Simulation summary

Gd3ZnAlS7 [#173] (at T = 300 K) was studied in DFT (r2SCAN), where its single-grain lattice thermal conductivity κ_l (a axis, 100 nm grain) equals 0.91 W/(m K), its κ_L ∥ b (within one 100 nm grain) equals 0.91 W/(m K) and its κ_L ∥ c (within one 100 nm grain) equals 1.6 W/(m K).
VIr5 [P4/mmm] was studied in DFT (PBEsol), where its density of states within about 0.2 eV of the Fermi energy equals 0.862 states/eV per atom, its isotropic shear modulus μ (Hill approximation) equals 210.7 GPa, its VRH Young's modulus equals 528.3 GPa, its stiffness matrix element C11 equals 697.4 GPa, its stiffness matrix element C12 equals 143.1 GPa and its stiffness matrix element C13 equals 239.6 GPa.
C5H3NO5 [#15] was studied in r2SCAN+rVV10, where its shortest H–O bond length equals 1.02 angstrom, its shortest C–H bond length equals 1.08 angstrom, its shortest C–O bond length equals 1.23 angstrom and its shortest O–N bond length equals 1.23 angstrom.
the GdSi/Si(100) contact, with Al segregation was studied in r2SCAN with HSE06 band edges (remark: this method failed its lab check; 4f levels left out), where its E_c − E_F at the interface equals 0.40 eV and its E_F − E_v at the interface equals 0.72 eV.
Ba2ZnSc(BO3)3 [P-1] was studied in DFT (r2SCAN), where its shortest B–O bond length equals 1.37 angstrom, its shortest Zn–O bond length equals 1.92 angstrom, its shortest Sc–O bond length equals 2.07 angstrom and its shortest Ba–O bond length equals 2.67 angstrom.
Ni5(Se2O5)2(HSeO3)2Cl4 [#15] was studied in r2SCAN+U, where its shortest H–O bond length equals 0.99 angstrom, its shortest Se–O bond length equals 1.66 angstrom, its shortest Ni–O bond length equals 2.03 angstrom and its shortest Ni–Cl bond length equals 2.34 angstrom.
KEuP4O12 [#4] was studied in DFT (r2SCAN), where its Pugh's ratio B/G equals 1.36, its compressional wave velocity equals 5.35 km s⁻¹, its S-wave velocity V_S equals 3.26 km s⁻¹, its average sound velocity equals 3.60 km s⁻¹, its Debye temperature T_D equals 450 K and its minimum lattice thermal conductivity equals 1.2 W/(m K).
Within DFT (r2SCAN), Hf6AlBi2 [#189] is found to have a real dielectric function ε_1(633 nm) of 7.1 and an Im(ε) at 633 nm of 26.
Within DFT (r2SCAN), Fe2Co3 [#139] is found to have a 3d orbital population per Fe atom (occupied states) of 6.7, a DOS-weighted average of E − E_F over occupied Fe 3d states of -3.35 eV, a 3d orbital population per Co atom (occupied states) of 7.8 and a DOS-weighted average of E − E_F over occupied Co 3d states of -2.91 eV.
P63/mmc Ti(0001) on P6/mmm Li3N(10-10) was studied in r2SCAN+rVV10, where its shortest interatomic distance across the interface equals 1.94 angstrom and its interface dipole equals 3.26 eV.
Within DFT (r2SCAN), P incorporated on the Ge sublattice (PGe) (site 4 of 5) in SnGe5 [#186] (1 out of 40) (remark: doubtful) is found to have a substitution energy of 0.5 eV.
Within DFT (r2SCAN), ZrSe2 [#11] is found to have a bulk modulus of 67 GPa.
Y2SeS [#166] was studied in DFT (r2SCAN), where its Y-site V_zz equals 0.21 ×10²¹ V/m², its yttrium electric field gradient (EFG) asymmetry parameter equals 0.00, its Se-site V_zz equals 1.74 ×10²¹ V/m², its selenium electric field gradient (EFG) asymmetry parameter equals 0.00, its S-site V_zz equals -0.30 ×10²¹ V/m² and its sulfur electric field gradient (EFG) asymmetry parameter equals 0.00.
Within DFT (r2SCAN), Na2Zn(SO4)2·4H2O [#14] is found to have an energy above the convex hull of 0.0 meV atom⁻¹, an atomisation energy per atom of 3.94 eV per atom and a theoretical density of 2.55 g/cm3.
Within DFT (r2SCAN), breathing pyrochlore LiInCr4S8 is found to have a mean Cr spin magnetic moment including the spin polarization it induces of 3 Bohr magnetons.
Within DFT (r2SCAN), La3Ni3Sn [#176] is found to have a Fermi-level density of states g(E_F) in the presence of SOC of 0.60 per eV per atom.
Within r2SCAN + SOC, hole transport in RbLuSe2 [#166] is found to have a thermopower S with 1e+18 carriers/cm³ at 900 K of 617 μV K⁻¹, a thermopower S with 1e+19 carriers/cm³ at 900 K of 420 μV K⁻¹, a thermopower S with 1e+20 carriers/cm³ at 900 K of 233 μV K⁻¹ and a thermopower S with 1e+21 carriers/cm³ at 900 K of 97 μV K⁻¹.
FrEuSb [#129] was studied in hybrid DFT (HSE06), where its calculated bandgap equals 1.5 eV.
IrBr2Cl [#12] was studied in r2SCAN+rVV10, where its hole density-of-states effective mass equals 4.8 mₑ, its effective density of states in the valence band at 300 K equals 2.6e+20 cm⁻³ and its energy separation between the two highest valence bands equals 0.09 eV.
C8H20S2Si2 [#2] was studied in r2SCAN+rVV10, where its 3p orbital population per Si atom (occupied states) equals 1.9, its 2p orbital population per C atom (occupied states) equals 3.6, its centroid of the occupied C 2p PDOS (E_VBM = 0) equals -4.77 eV, its 1s orbital population per H atom (occupied states) equals 0.6, its centroid of the occupied H 1s PDOS (E_VBM = 0) equals -5.13 eV and its 3p orbital population per S atom (occupied states) equals 4.2.
Within hybrid DFT (HSE06), Sr2PtNiO6 [R-3] is found to have a calculated maximum gap around the Fermi energy of 0.792 eV and a calculated energy separation between the highest filled and lowest empty states of 0.792 eV.
Within DFT (r2SCAN), the (110) surface of KAuS5 [#72] (top layer 2 S, then a half-occupied layer of K and S, from the bulk band edges) is found to have a VBM depth below vacuum of 5.2 eV.
Within HSEsol, Ba3MgSb2O9 [#194] is found to have an ε_∞ of 3.60.
The (100) surface of ZrTaSi [#129] (d_slab = 7.6 Å) was studied in HISS, where its electron work function equals 4.1 eV.
Within DFT (r2SCAN), Mg5Hg3S8 [#156] is found to have a cell volume per atom of 24 Å^3/atom.
Y3MgCo2 [#123] was studied in DFT (r2SCAN), where its bulk resistivity times mean free path along the axis where the product is largest equals 27.3 ×10⁻¹⁶ Ω m² and its spin polarization P of the electric current equals 69 %.
Mobile electrons in MgGeSe2 [#164] was studied in r2SCAN + SOC, where its thermopower S with 1e+18 carriers/cm³ at 900 K equals -618 μV K⁻¹, its thermopower S with 1e+19 carriers/cm³ at 900 K equals -430 μV K⁻¹, its thermopower S with 1e+20 carriers/cm³ at 900 K equals -263 μV K⁻¹ and its thermopower S with 1e+21 carriers/cm³ at 900 K equals -133 μV K⁻¹.
Within DFT (r2SCAN), the Mössbauer hyperfine parameters of 99Ru in Sc3Ru2PdIn3 [#189] is found to have a ruthenium isomer shift referenced to metallic ruthenium of -0.22 mm/s, a ruthenium nuclear quadrupole coupling e²Qq of 0.45 mm/s, a Ru-site V_zz of 5.76 ×10²¹ V/m² and a ruthenium electric field gradient (EFG) asymmetry parameter of 0.00.
InBPAs [#160] (fixed GaBPAs cell) was studied in DFT (PBEsol), where its calculated bandgap equals 0.0 eV.
Within r2SCAN+rVV10, CsTc3Se4Br2 [#14] is found to have an electron effective mass m* of 1.60 mₑ.
Within PBEsol+DMFT at 600 K with a fixed double counting, paramagnetic, V2Ru3In [#164] (double counting: fixed, bands: pbesol, kelvin: 600) is found to have an energy gap from paramagnetic DMFT of 0.0 eV, a DMFT mass enhancement 1/Z of 1.33, a Sommerfeld coefficient γ per formula unit from DMFT of 19.4 mJ/(mol K²), a max. long-lived local moment m_z (DMFT, PM phase) of 0.36 Bohr magnetons and a largest DMFT instantaneous on-site magnetic moment (z component) of 1.84 Bohr magnetons.
Within DFT (r2SCAN), GdCuO2 [#194] (-1% (0001) biaxial strain) is found to have a magnetic moment of 1.8 μB/atom.